DFT results

Compound & Space group & Case & Method & Remark & Result & lab value \\
\hline
Nb3SBr7 & P3m1, No. 156 & hydrogen interstitial & DD-RSH-CAM & - & transition level ε(0/+1) measured from the VBM 1.02 eV; transition level ε(0/+1) measured down from the CBM 1.01 eV; transition level ε(−1/0) measured from the VBM 1.64 eV; transition level ε(−1/0) measured down from the CBM 0.39 eV & - \\
Sr2RhPd3Sn4 & P-4m2, No. 115 & - & r2SCAN meta-GGA & - & partial DOS of Sr 4d states at EF per eV and Sr atom 0.45; partial DOS of Rh 4d states at EF per eV and Rh atom 1.00; partial DOS of Pd 4d states at EF per eV and Pd atom 0.29; partial DOS of Sn 5s states at EF per eV and Sn atom 0.052; partial DOS of Sn 5p states at EF per eV and Sn atom 0.54 & - \\
Cd2SeS & P3m1, No. 156 & 2/2 superlattice & GGA-PBEsol & - & lattice thermal conductivity at 300 K, averaged over x, y and z 6.753 W m-1 K-1; κ_lat ⊥ c at 300 K 7.088 W m-1 K-1; lattice thermal conductivity parallel to c (300 K) 6.084 W m-1 K-1; direction-averaged lattice contribution to the thermal conductivity at 300 K with every element isotopically pure 6.947 W m-1 K-1 & - \\
Mg3Ni4O8 & R-3m & - & r2SCAN+U & - & calculated bandgap 1.4 eV & - \\
amorphous AlN & - & interstitial H, mean over sites & HSE06 hybrid DFT & this method failed its lab check in oxides; a learned potential made the glass & transition level ε(−1/+1) measured from the VBM 2.66 eV; transition level ε(−1/+1) measured down from the CBM 0.86 eV & - \\
Ta6Mo & I4/mmm & (001) surface, 11.5 Å film & r2SCAN meta-GGA & - & average distance from each atom to its closest neighbor 2.763 Å; z_max − z_min of the slab's atomic positions 9.479 Å; closest atom–atom distance 2.738 Å & - \\
MgCoCr4O8 & F-43m, No. 216 & - & HSE06 hybrid DFT & - & calculated bandgap 4.4 eV & - \\
Hf2SnB & R-3m & - & r2SCAN meta-GGA & - & average interband contribution to Im(ε) in the 800–2500 nm range 24 & - \\
Zn2GeSiAs4 & I-42m, No. 121 & - & r2SCAN meta-GGA & - & K/G 1.62; longitudinal sound velocity 5.16 km/s; transverse sound velocity 3.00 km/s; vm 3.33 km/s; Debye temperature (ΘD) 354 K; κph,min 0.79 W m-1 K-1 & - \\
CoNi6Sn & P-6m2, No. 187 & - & r2SCAN meta-GGA & - & plasma frequency 4.23 eV; rms band velocity at the Fermi level 2.71 ×10⁵ m/s; figure of merit ρ0λ 11.3 ×10⁻¹⁶ Ω m²; smallest principal plasma frequency 3.90 eV; Drude plasma energy (maximum over directions) 4.81 eV; product of resistivity and electron mean free path along the most favourable axis 9.70 ×10⁻¹⁶ Ω m² & - \\
iron monoaluminide & P4/mmm, No. 123 & - & r2SCAN meta-GGA & - & compression modulus 110 GPa & FeAl (B2, Pm-3m): bulk modulus 152 GPa \\
iron oxychloride & P2/c, No. 13 & using the FeOBr cell parameters & rVV10 & - & maximum spin magnetic moment on a single atom 3.502 Bohr magnetons & - \\
IrPCl2 & P3m1, No. 156 & - & r2SCAN shifted to the HSE06 gap + SOC & - & direct absorption onset at α = 1 μm⁻¹ 3.40 eV; calculated absorption onset relative to the band gap 0.25 eV; direct absorption onset at α = 10 μm⁻¹ 3.58 eV; direct-transition absorption coefficient α(589 nm) 0.00 per μm; photovoltaic efficiency limit of a 0.5 μm film from direct optical transitions 1.5 % & - \\
Cu3(PO4)2 & P21/c & - & r2SCAN meta-GGA & - & spontaneous magnetization 0.085 T & - \\
Cd4ZnTe5 & R3m, No. 160 & silicon substitutional on tellurium & the study of a defect (r2SCAN+rVV10, against HSE06's band edges, with one trapped carrier's self-interaction removed) & - & defect formation energy E_f (EF at midgap, most favorable chemical potentials) 2.26 eV & - \\
Ce2SeF4 & R-3m, No. 166 & - & HSE06 hybrid DFT & doubtful: it includes the strain energy of another functional's geometry & formation energy per atom -3.7 eV/atom & - \\
MnSb2S4 & C2/m, No. 12 & - & HSE06 hybrid DFT & - & calculated smallest valence-to-conduction band separation at the same k-point 1.81 eV; calculated Eg^SOC 1.66 eV & MnSb2S4 (phase not stated): band gap 1.0 eV (600 to 750 K, thermal gap, electrical conductivity) \\
CaH4As2O8 & P-1 & - & HSE06 hybrid DFT & - & ε∞ 2.66; optical index n 1.63; refractive index anisotropy (Δn) 0.060; below-gap reflectance 0.057; high-frequency polarizability α∞ 13.9 Å³ per formula unit & - \\
monoclinic ZrS3 (001)/cubic InP (110) stack & - & - & r2SCAN+rVV10 & - & ideal work of separation 0.243 J m-2; minimum distance across the interface d_min 3.27 Å; interfacial dipole -0.135 eV & - \\
SrAg2SnSe4 & I222, No. 23 & - & HSE06 + SOC & - & Sa (undoped, 300 K) -280 uV/K; Sa (undoped, 600 K) -155 uV/K; Sa (undoped, 900 K) -99 uV/K; b-axis Seebeck coefficient αb (undoped, T = 300 K) 152 uV/K; b-axis Seebeck coefficient αb (undoped, T = 600 K) 131 uV/K; b-axis Seebeck coefficient αb (undoped, T = 900 K) 142 uV/K & - \\
Nd2Bi & I4/mmm, No. 139 & - & r2SCAN+rVV10 & 4f levels left out & calculated Eg^SOC 0.00 eV & - \\
platinum disulfide & R-3m, No. 166 & platinum vacancy, in the growth regime where the defect forms most readily & r2SCAN+rVV10 with HSE06 band edges & - & formation energy in the -4 charge state with the Fermi level at the valence band maximum 11.27 eV & - \\
KTi4Cl11 & P1 & - & HSE06 hybrid DFT & - & calculated smallest valence-to-conduction band separation at the same k-point 0.90 eV & - \\
Na2CoS2 & Ibam, No. 72 & - & r2SCAN meta-GGA & - & maximum phonon frequency 341 cm⁻¹; zone-center wavenumber νLO of the highest longitudinal mode 339 cm⁻¹; phonon band centre 178 cm⁻¹; Debye temperature θD from the average phonon frequency 341 K; width of the widest forbidden frequency range between phonon bands 24 cm⁻¹; zero-point energy 33.0 meV per atom & - \\